* trigonal CaZn2P2(0001)/hexagonal WSe2(0001): r2SCAN+rVV10 work per unit area to separate the interface into two free surfaces 0.413 J/m2, shortest nearest-neighbor distance across the interface 3.02 Å, interface dipole barrier 0.0629 eV